DFT results

BaThTe4 (Cmcm) / r2SCAN+rVV10 / fraction of incident solar radiation absorbed by a flat surface: 60 % / Q_LSP (−ε′/ε″) at 633 nm: 0.00 / spectral reflectance at 633 nm: 33 % / visible light transmittance of a film 10 nm thick: 64 % / polarization contrast in reflectance at 633 nm: 16 points
Ti2GeO6 (#136) / DFT-r2SCAN / density: 4.85 g cm⁻³ / energy above the convex hull of competing phases: 34 meV/atom / atomization energy per atom: 6.16 eV/atom
tetragonal zircon BiVO4 (#141) / DFT-HSE06 / theoretical smallest direct gap: 3.74 eV / theoretical band gap in the presence of spin-orbit coupling: 3.47 eV
Cu2MgI4 (#164) / r2SCAN+rVV10 / V/N: 29.6 Å3/atom
HfNF (#59), (001) face / DFT-r2SCAN / surface energy σ: 0.13 J/m2
TlVTeO5 (#9) / DFT-r2SCAN / ε∞ (r2SCAN): 5.14
orthorhombic SiSe2 (Ibam) / r2SCAN+rVV10 / effective hole mass mh* along the direction of largest mass: 3.44 mₑ / splitting between the top two valence bands at the VBM: 0.84 eV / smallest vertical gap to the next band up among states near the conduction band edge: 1.47 eV / smallest separation ΔE_min to the next band for near-edge hole states: 0.69 eV
Zn2SeIBr (#105) / HSE06+D3 / energy above the convex hull of competing phases: 9 meV/atom
MgFeInTe4 (P3m1) / DFT-r2SCAN / V/N: 33.0 Å3/atom
Li2SnS3 (C2/m) / DFT-PBE / density: 3.40 g cm⁻³ / energy above the convex hull of competing phases: 26 meV/atom / atomization energy per atom: 3.49 eV/atom [lab value: Li2SnS3 (monoclinic, C2/c): density = 3.507 g/cm³ (X-ray density)]
Ga5ScN6 (#146), phosphorus substituting for nitrogen (site 3 of 4), 1 out of 12 / mBJ / theoretical max. energy gap near EF: 2.869 eV / theoretical ε(lowest unoccupied) − ε(highest occupied): 2.869 eV
MnSnS2 (#59) / DFT-r2SCAN / density: 3.99 g cm⁻³ / atomization energy per atom: 3.82 eV/atom